Al₄Cr [Im3̄m, #229] by DFT (r2SCAN) -> cell volume (10 atoms) 181.6 Å³, volume per atom 18.16 Å³
AgInSnZr [Pmmm, #47] by DFT (r2SCAN) -> volume of the conventional unit cell (4 atoms) 83.92 Å³